HoTiSi (space group P4/nmm) / r2SCAN / volume of the unit cell 121.8 Å³ / number of formula units Z 2
TaW6Al (space group P4/mmm) / MACE-MPA-0 (machine-learned potential) / unit-cell volume 128.9 Å³ / number of formula units Z 1
wurtzite CdO / SevenNet-0+D3(BJ) (machine-learned potential) / cell volume (Z = 2) 66.50 Å³ / volume per atom 16.63 Å³
Ba4ZnO (space group Cmcm) / r2SCAN / unit cell volume 1078 Å³ / number of formula units Z 4
Zr3GeO8 (space group Pmmm) / rigid-ion Morse (force field) / volume of the conventional unit cell 144.4 Å³ / number of formula units Z 1
C2F4 (space group P2_1/c) / r2SCAN+rVV10 / unit cell volume 139.1 Å³ / number of atoms in the cell 12 / volume per atom 11.59 Å³
ZnCdO4 (space group P2_1/c) / PBEsol / cell volume 131.9 Å³ / number of atoms in the cell 12 / volume per atom 10.99 Å³
Bi2S2Se (space group Immm) / r2SCAN+D4 / unit cell volume (Z = 2) 296.2 Å³